Within DFT-r2SCAN, orthorhombic NaLi4F6 (space group Cmcm) is found to have a ΔH_f of -2.8 eV/atom.